Task: estimate the PW91 result for InAuTe₂ (R3m, No. 160).
Answer: unit cell volume (hexagonal axes) 413.8 Å³, number of formula units Z 3 and volume per atom 34.48 Å³

Q: What does r²SCAN give for PtNiFe (Cmmm, No. 65)?
A: The cell volume is 154.1 Å³ and the number of atoms in the cell is 12.

Q: What does r²SCAN give for TlKI₂ (P6̄m2, No. 187)?
A: The unit cell volume (Z = 1) is 220.0 Å³.

Q: What does SevenNet-0 (machine-learned potential) give for Pt₃SrSi₂ (P6₃/mmc, No. 194)?
A: The conventional cell volume (Z = 2) is 226.9 Å³.

Task: estimate the GGA-PBEsol result for Ga₃Re (P4₂/mnm, No. 136).
Answer: conventional cell volume (16 atoms) 293.0 Å³

Task: estimate the SevenNet-l3i5+D3(BJ) (machine-learned potential) result for Lu2Se3 (C2/c).
Answer: conventional cell volume 519.7 Å³, number of atoms in the cell 20 and volume per atom 25.99 Å³

Task: estimate the r²SCAN result for BiPd6Te3 (C2/m).
Answer: conventional cell volume (20 atoms) 402.4 Å³

Q: What does rVV10 give for Ga2S3 (C2/m)?
A: The unit cell volume is 463.2 Å³, the number of formula units Z is 4 and the volume per atom is 23.16 Å³.